Crystal; Symmetry; Case; Functional; Result
Sc6C3Sb2HF; P3m1; -; r²SCAN; volume 15 Å³/atom
UNa2Te2O10; C2/m; for T = 300 K; r²SCAN; "cubic forces at classical thermal displacements percent of harmonic 15; four phonon percent of heat carrying phonons scattering 18; tunnelling percent of conductivity 13"
BiHf4SbAs2; P-6m2; -; r²SCAN; "nearest neighbours (Hf–As) 2.65 Å; nearest neighbours (Hf–Sb) 2.93 Å; nearest neighbours (Hf–Bi) 3.00 Å"
Cr3MoHf2; R-3m; -; r²SCAN; "nearest neighbours (Mo–Cr) 2.56 Å; nearest neighbours (Hf–Cr) 3.00 Å"
AuAgO2; P21/c; -; r2SCAN shifted to the HSE06 gap; "calculated onset above band gap 0.28 eV; onset of direct absorption at 10 per μm 2.57 eV; direct absorption at 589 nm 1.5 per μm; efficiency of an ideal solar cell 0.5 μm thick by direct absorption 17.2 %"
Sb (0001) grown on HoRh (110); -; -; r2SCAN+rVV10; "work of separation 1.65 J/m²; shortest distance across 2.59 Å; contact potential 0.536 eV"
CsPbH3F6; R-3; -; r2SCAN shifted to the HSE06 gap + SOC; "onset of direct absorption at 1 per μm 5.87 eV; calculated onset above band gap 0.03 eV; onset of direct absorption at 10 per μm 5.96 eV; direct absorption at 589 nm 0.00 per μm; efficiency of an ideal solar cell 0.5 μm thick by direct absorption 0.0 %"
AgGaSn; P4/nmm; -; r²SCAN; resistivity times mean free path along worst axis 15.7 ×10⁻¹⁶ Ω m²
PbTiO3; P21/m; -1.5% biaxial strain in the (100) plane; HSE06; calculated band gap 4.2 eV
URb2Cs3O6; C2/m; -; r²SCAN; calculated whole band gap of the insulating spin 2.65 eV
UAg3S4; P2/c; -; r²SCAN; volume 20 Å³/atom
Pt6Ni5Ti; C2/m; -; r²SCAN; "magnetisation 0.39 T; spin polarisation at Fermi level -56 %"
Sn7Sc3; Cmmm; -; r²SCAN; energy of formation -0.4 eV/atom
HfIrPdZn; I-4m2; -; r²SCAN; "wavelength (dip in reflectance) 520 nm; reflectance (dip in reflectance) 46 %"
PaSmSr2O6; P21/c; -; r²SCAN; "electron density of states mass 14 m_e; effective density of conduction states at 300 K 1.4e+21 per cm³; distance to the next conduction band 0.00 eV; hole mass 1.9 m_e; hole density of states mass 3.3 m_e; effective density of valence states at 300 K 1.5e+20 per cm³"
Ga3MgGeN5; C2221; temperature: 300; Boltzmann equation in PET-MAD, on a structure that the potential relaxed and DFT didn't; "mean lattice thermal conductivity at 300 K by the Boltzmann equation in a learned potential 87.49 W/(m K); lattice thermal conductivity in its best direction at 300 K by the Boltzmann equation in a learned potential 94.80 W/(m K); lattice thermal conductivity in its worst direction at 300 K by the Boltzmann equation in a learned potential 76.63 W/(m K); ratio of the best direction's lattice thermal conductivity to the worst's at 300 K by the Boltzmann equation in a learned potential 1.24; mean lattice thermal conductivity with one isotope of each element at 300 K by the Boltzmann equation in a learned potential 96.73 W/(m K); mean width of the phonons, as a share of their frequency, at 300 K by the Boltzmann equation in a learned potential 0.34 %"